| Crystal | Space group | Functional | Result |
|---|---|---|---|
| AgPd2AuF8 | P-1 | r2SCAN+rVV10 | shear modulus G 17.7 GPa; elastic modulus (E) 48.3 GPa; Poisson ratio 0.36; mass density 6.71 g/cm³; modulus of hydrostatic compression 51.7 GPa; universal anisotropy 2.1 |
| Mn3Ge5 | P-4n2 | r²SCAN | shear modulus G 64 GPa |
| Nb2VPd | P4/mmm | r²SCAN | shear modulus G 28.7 GPa; elastic modulus (E) 81.9 GPa; Poisson ratio 0.43; mass density 8.85 g/cm³; modulus of hydrostatic compression 189 GPa; universal anisotropy 0.32 |
| V2CH2 | P-3m1 | PBEsol | shear modulus G 137 GPa; elastic modulus (E) 343 GPa |